Computed values

Within r²SCAN, Ni2CuAl5 in Imm2 is found to have a volume of the conventional unit cell of 209.7 Å³ and a number of atoms in the cell of 16.
La4Zn5P in Cmcm was studied in r²SCAN, where its volume of the conventional unit cell (Z = 4) equals 1019 Å³.
Within GGA-PBEsol, ordered Sc0.5Al0.25In0.25N in Cm is found to have a volume of the conventional unit cell (16 atoms) of 173.2 Å³.
Within PET-MAD-S 1.6 (machine-learned potential), CuInSn2P4 in I-4 is found to have a volume of the conventional unit cell of 375.1 Å³ and a number of atoms in the cell of 16.
Within r²SCAN, TlRuO3 in Fd-3m is found to have a volume of the conventional unit cell of 1087 Å³ and a number of atoms in the cell of 80.
In4Al3P6Sb in R3m was studied in HSE, where its volume of the conventional unit cell (hexagonal axes) equals 1034 Å³, its number of formula units Z equals 3 and its volume per atom equals 24.62 Å³.
Within rev-vdW-DF2, BiTaS2 in P6_3/mmc is found to have a volume of the conventional unit cell (Z = 2) of 168.8 Å³.
Within CHGNet 0.3.0 (machine-learned potential), YNiB2 in Amm2 is found to have a volume of the conventional unit cell of 109.3 Å³, a number of atoms in the cell of 8 and a volume per atom of 13.66 Å³.
Within r²SCAN+rVV10, MgGaSbTe in R3m is found to have a volume of the conventional unit cell (hexagonal axes) of 371.6 Å³ and a number of formula units Z of 3.
Within r²SCAN, KGdBe2Ge2 in P-3m1 is found to have a volume of the conventional unit cell (Z = 1) of 128.6 Å³.
Sc4NiPt3Sb4 in P-43m was studied in PET-OMAD-S (machine-learned potential), where its volume of the conventional unit cell (Z = 1) equals 244.1 Å³.
ZnBe2O3 in Cmc2_1 was studied in r²SCAN+rVV10, where its volume of the conventional unit cell equals 195.4 Å³ and its number of atoms in the cell equals 24.